DFT results

Calculations on CaAl2 on 3C-SiC(110) with r2SCAN yield a γ$_{int}$ of 1.80 J m-2.
With r2SCAN, we obtain for Si(001) with a Pb overlayer a γ$_{int}$ of 0.86 J m-2.
With r2SCAN, we obtain for 4H-SiC(000$\bar{1}$) with a Cr overlayer a γ$_{int}$ of 2.38 J m-2.
Calculations on 6H-SiC(0001) with a Cr$_{3}$Ge overlayer with r2SCAN yield a γ$_{int}$ of 2.44 J m-2.
Calculations on Al on Ga2AsP(001) with r2SCAN yield a γ$_{int}$ of 0.523 J m-2.
With r2SCAN, we obtain for Si(110) with a CaSi overlayer, with Y segregated at the interface a γ$_{int}$ of 0.08 J m-2.
Calculations on Fe3Si on c-BN(001) with r2SCAN yield a γ$_{int}$ of 4.69 J m-2.
Calculations on V3Rh on AlGaAs2(001) with r2SCAN yield a γ$_{int}$ of 0.79 J m-2.